When Hf8Zr2C7N in Cc (far pair) is calculated with DFT-r2SCAN (remark: doubtful), the pair association energy (negative favors association) is 0.000 eV.

We ran DFT (LDA) on Cl16Cs6Ir3Na3O2 in P1 (intermediate defect pair) (remark: doubtful: it includes the strain energy of another functional's geometry) and found that its pair association energy (negative favors association) is -0.080 eV.

We ran HISS on Al7GeTi8 in Imma (dopants far apart) (remark: doubtful: it includes the strain energy of another functional's geometry) and found that its pair association energy (negative favors association) is 0.046 eV.

When C4S4V7Zr in Cmc21 (dopants far apart) is calculated with DFT (LDA) (remark: doubtful: it includes the strain energy of another functional's geometry), the pair association energy (negative favors association) is -0.044 eV.